Formula	Symmetry	Functional	Remark	Result
CuCdF4	P21/c, #14	r2SCAN+U	-	conventional cell volume (12 atoms) 161.2 Å³
ZrSn3O8	P2	PET-OMat-S (machine-learned potential)	-	conventional cell volume 149.8 Å³; number of atoms in the cell 12
BiAlSb2Te6	R3m	rev-vdW-DF2	-	conventional cell volume (hexagonal axes) 951.5 Å³; number of atoms in the cell 30; volume per atom 31.72 Å³
CsCr3Te3	P63/m, #176	r2SCAN+rVV10	-	conventional cell volume 411.5 Å³; number of atoms in the cell 14
La3InO	P4/mmm, #123	LAK	doubtful: it relaxed to a cell whose proportions differ from the given one's by over 8%	conventional cell volume (Z = 1) 140.9 Å³; volume per atom 28.17 Å³
Zr8Si7Ge	C2/m, #12	PBEsol	-	conventional cell volume 570.7 Å³; number of formula units Z 2
Pt2Pd8MgInGe2	I4/mmm, #139	PET-OMat-S (machine-learned potential)	-	conventional cell volume 460.1 Å³; number of atoms in the cell 28; volume per atom 16.43 Å³
SrIr2Ge2	I4/mmm, #139	LDA	-	conventional cell volume 181.2 Å³; number of formula units Z 2
ThOTe	P4/nmm, #129	HSE06+D3	-	conventional cell volume 123.6 Å³; number of atoms in the cell 6
CsRbHgF6	P3m1, #156	PET-MAD-S 1.6 (machine-learned potential)	-	conventional cell volume (9 atoms) 163.9 Å³
Fe(SO4)2	C2/m	r2SCAN+U+rVV10	-	conventional cell volume (Z = 2) 278.7 Å³
Pd2AuTe6	P-31m	r2SCAN	-	conventional cell volume 228.4 Å³; number of atoms in the cell 9